{"formula": "AlPdZrLi", "sg": "F-43m", "case": "Hf_Zr, 1/8 substitution", "xc": "HSE06", "theoretical maximum bandgap in the neighbourhood of the Fermi energy [eV]": 1.082, "theoretical energy gap between occupied and unoccupied states [eV]": 1.082}
{"formula": "Rb2MgCdF6", "sg": "P4/mmm", "case": "Cl substituting for F (next to 2 Cd), 1 in 18", "xc": "r²SCANh", "theoretical maximum bandgap in the neighbourhood of the Fermi energy [eV]": 6.146, "theoretical energy gap between occupied and unoccupied states [eV]": 6.146}
{"formula": "CuYSrS3", "sg": "Cmcm", "case": "Sr_Y (q = 0), simulation box of 36 atoms", "xc": "HSE06", "theoretical maximum bandgap in the neighbourhood of the Fermi energy [eV]": 2.290, "theoretical energy gap between occupied and unoccupied states [eV]": 0.000}
{"formula": "Ga5In2Sb7", "sg": "P1", "case": "Ga_In (q = 0) (site 1 of 2), simulation box of 28 atoms", "xc": "revM06", "theoretical maximum bandgap in the neighbourhood of the Fermi energy [eV]": 1.841, "theoretical energy gap between occupied and unoccupied states [eV]": 1.841}